Calculated properties

monoclinic Rb<sub>3</sub>DySc<sub>2</sub>Te<sub>6</sub> (C2/m, monoclinic); r2SCAN+rVV10; unit cell volume (24 atoms) 830.9 Å³
monoclinic TlCaZnBr<sub>5</sub> (C2/c, monoclinic); r2SCAN+rVV10; unit cell volume (Z = 4) 1049 Å³; volume per atom 32.79 Å³